crystal	symmetry	functional	result
TlSmSe2	#166	r2SCAN+rVV10	rms displacement at 298 K (Tl, c) 0.147 Å; rms displacement at 298 K (Tl, perpendicular to c) 0.150 Å; rms displacement at 298 K (Sm, c) 0.108 Å; rms displacement at 298 K (Sm, perpendicular to c) 0.089 Å; rms displacement at 298 K (Se, c) 0.102 Å; rms displacement at 298 K (Se, perpendicular to c) 0.099 Å
Dy4SiSe3	#139	HSE06 hybrid DFT	net moment 2.35 μB per atom